Calculated properties

- AsNi$_{5}$Si in P4/mmm, tetragonal, under uniaxial strain of -1% in the [001] direction: PBEsol+DMFT electronic heat capacity coefficient γ 13.524 mJ/(mol K²)
- Si$_{2}$Ta$_{3}$Ti in Fmm2, orthorhombic, biaxial ε$_{∥}$ = +0.5%, (001) plane: PBEsol+DMFT electronic heat capacity coefficient γ 9.504 mJ/(mol K²)
- CoCu$_{4}$Pt$_{2}$ in P1, triclinic: PBEsol+DMFT electronic heat capacity coefficient γ 70.00 mJ/(mol K²)
- FeNi3S4 in P-43m: PBEsol+DMFT electronic heat capacity coefficient γ 25.432 mJ/(mol K²)